Computed values

r2SCAN meta-GGA run on LaMnO4(OH)2 (F222) finished: net moment = 0.00 μB/atom
PBE0+D3(BJ)-ATM run on VZr2NbO8 (I-4) finished: net moment = 0.17 μB/atom
r2SCAN meta-GGA run on NaSbTe2 (R-3m) finished: net moment = 0.00 μB/atom
r2SCAN meta-GGA run on Gd2MgCu2 (P4/mbm) finished: net moment = 3.12 μB/atom
r2SCAN meta-GGA run on Li2TcN3 (C2/m) finished: net moment = 0.00 μB/atom
DFT-LDA run on Zr4TiTe4 (I4/m) finished: net moment = 0.00 μB/atom
HSE06 hybrid DFT run on CaGa2N2 (R-3m) finished: net moment = 0.00 μB/atom
HSEsol run on ordered In0.5Al0.5P (I-42d) finished: net moment = 0.00 μB/atom
r2SCAN meta-GGA run on ordered Cs0.75Na0.25Au (P4/mmm) finished: net moment = 0.00 μB/atom
r²SCAN+rVV10 run on CsInH4 (I-42m) finished: net moment = 0.00 μB/atom
r2SCAN meta-GGA run on ScNbB4 (P6/mmm) finished: net moment = 0.00 μB/atom
DFT (PBE) run on CeScCSe (P6_3mc) finished: net moment = 0.17 μB/atom
r²SCAN+rVV10 run on RaCu2SnTe4 (I222) finished: net moment = 0.00 μB/atom
r2SCAN meta-GGA run on BiCd2O2(PO4) (P2_12_12_1) finished: net moment = 0.00 μB/atom
r²SCAN+rVV10 run on NBBF (NaBe2(BO3)F2) (Cc) finished: net moment = 0.00 μB/atom
DFT (PBE) run on HfNiGa (P-62m) finished: net moment = 0.00 μB/atom
r²SCAN+D4 run on ThTe2BrCl (P-1) finished: net moment = 0.00 μB/atom
HSE06 hybrid DFT run on wurtzite-derived zinc antimony nitride finished: net moment = 0.00 μB/atom
r2SCAN meta-GGA run on PbBi (Amm2) finished: net moment = 0.00 μB/atom
r²SCAN+rVV10 run on Cs2Ge2Se5 (P-43m) finished: net moment = 0.00 μB/atom
r2SCAN meta-GGA run on KNb3S6 (P21/m) finished: net moment = 0.00 μB/atom
r²SCAN+rVV10 run on chalcopyrite cadmium germanium phosphide finished: net moment = 0.00 μB/atom
r2SCAN meta-GGA run on Ba2Cd(BO3)2 (C2/m) finished: net moment = 0.00 μB/atom
optB86b-vdW run on Pb3Te2Br2 (R-3m) finished: net moment = 0.00 μB/atom